compound, space group, functional, result
CoCdKCl5, C2/c, r²SCAN+U+rVV10, mean atoms-in-molecules (AIM) charge on K 0.88 e; mean atoms-in-molecules (AIM) charge on Cd 1.24 e; mean atoms-in-molecules (AIM) charge on Co 1.24 e; mean atoms-in-molecules (AIM) charge on Cl -0.67 e
Ga2CuCo, P4/mmm, DFT-r2SCAN, mean atoms-in-molecules (AIM) charge on Co -0.31 e; mean atoms-in-molecules (AIM) charge on Cu -0.17 e; mean atoms-in-molecules (AIM) charge on Ga 0.24 e
Ba3SbO6, P21/c, DFT-r2SCAN, mean atoms-in-molecules (AIM) charge on Ba 1.58 e; mean atoms-in-molecules (AIM) charge on Sb 3.03 e; mean atoms-in-molecules (AIM) charge on O -1.30 e
Al3CrTa2, R-3m, DFT-r2SCAN, mean atoms-in-molecules (AIM) charge on Ta 0.29 e; mean atoms-in-molecules (AIM) charge on Cr -2.73 e; mean atoms-in-molecules (AIM) charge on Al 0.72 e